Calculated properties

BLYP run on RuPdNi2Ge4 [Pm] finished: unit cell volume = 128.4 Å³, number of formula units Z = 1
r²SCAN+rVV10 run on NaSbS2 [P21/c] finished: unit cell volume (16 atoms) = 374.7 Å³
rev-vdW-DF2 run on WFe3Si2 [P4/mmm] finished: unit cell volume (Z = 1) = 67.30 Å³
PET-MAD-S 1.6 (machine-learned potential) run on LiAgScAlSe4 [C2] finished: unit cell volume = 407.2 Å³, number of formula units Z = 2, volume per atom = 25.45 Å³
r²SCAN+rVV10 run on RaSr2As2 [P-3m1] finished: unit cell volume = 186.7 Å³, number of atoms in the cell = 5
DFT (r2SCAN) run on RuO2 [C2/m] finished: unit cell volume = 200.5 Å³, number of formula units Z = 6
DFT (r2SCAN) run on CaPt3O4 [Pm-3n] finished: unit cell volume = 195.4 Å³, number of formula units Z = 2, volume per atom = 12.21 Å³
DFT (r2SCAN) run on L11 PtAg [R-3m] finished: unit cell volume (hexagonal axes) = 96.12 Å³, number of atoms in the cell = 6
DFT (PBEsol) run on Ba8Bi4OH2 [I4/mmm] finished: unit cell volume = 1018 Å³, number of formula units Z = 2
r²SCAN+rVV10 run on Rb2MnSnTe4 [Fddd] finished: unit cell volume = 2486 Å³, number of atoms in the cell = 64
HSEsol run on Cu24P7NSe16S16 [Cm] finished: unit cell volume (Z = 2) = 2321 Å³, volume per atom = 18.13 Å³
PET-OMat-S (machine-learned potential) run on ordered Ge0.875Sn0.125 [P3m1] finished: unit cell volume = 204.1 Å³, number of atoms in the cell = 8
DFT (PBEsol) run on K2MgSnS4 [I-42m] finished: unit cell volume = 388.3 Å³, number of formula units Z = 2
DFT (r2SCAN) run on KLa4SiTe4 [R-3m] finished: unit cell volume (hexagonal axes) = 1064 Å³, number of formula units Z = 3, volume per atom = 35.46 Å³
DFT (PBEsol) run on hcp Mg finished: unit cell volume (2 atoms) = 45.02 Å³
TM run on MgAlInS4 [P222] finished: unit cell volume = 160.5 Å³, number of atoms in the cell = 7
DFT (r2SCAN) run on MgZn4Te5 [P3m1] finished: unit cell volume = 591.8 Å³, number of formula units Z = 2
r²SCAN+rVV10 run on TlOBr [R-3m] finished: unit cell volume (hexagonal axes) = 367.6 Å³, number of atoms in the cell = 18, volume per atom = 20.42 Å³
DFT (r2SCAN) run on Ca3ZnO [Pm-3m] finished: unit cell volume (Z = 1) = 110.8 Å³
r²SCAN+rVV10 run on Tl4AgNp3S8 [R-3m] finished: unit cell volume (hexagonal axes, Z = 3) = 1241 Å³
r²SCAN+rVV10 run on NaLaO2 [I41/amd] finished: unit cell volume = 259.7 Å³, number of formula units Z = 4
r²SCAN0 run on CaWO4 [Cmcm] finished: unit cell volume = 352.6 Å³, number of formula units Z = 4, volume per atom = 14.69 Å³
MS-PBEl run on Ru2RhAl3 [P4/mmm] finished: unit cell volume = 79.83 Å³, number of formula units Z = 1
DFT (r2SCAN) run on NaAuGe [Imm2] finished: unit cell volume = 240.8 Å³, number of formula units Z = 4
r²SCAN+D3(BJ)-ATM run on PF3 [Ama2] finished: unit cell volume (Z = 4) = 277.7 Å³
r²SCAN+U run on SrLa2MnO6 [P21/m] finished: unit cell volume (Z = 4) = 543.2 Å³
r²SCAN+rVV10 run on K3NaAu2As2 [C2/m] finished: unit cell volume = 451.5 Å³, number of formula units Z = 2, volume per atom = 28.22 Å³
r²SCAN+rVV10 run on CuNbO2(CO3) [P21] finished: unit cell volume = 199.8 Å³, number of formula units Z = 2
DFT (r2SCAN) run on YCuO3 [R-3c] finished: unit cell volume (hexagonal axes) = 319.3 Å³, number of formula units Z = 6, volume per atom = 10.64 Å³
r²SCAN+rVV10 run on α-SrGeO3 finished: unit cell volume = 945.0 Å³, number of atoms in the cell = 60
DFT (PBEsol) run on AmBr3 [P63/m] finished: unit cell volume (8 atoms) = 227.0 Å³
DFT (r2SCAN) run on AcBO3 [Pnma] finished: unit cell volume (20 atoms) = 270.6 Å³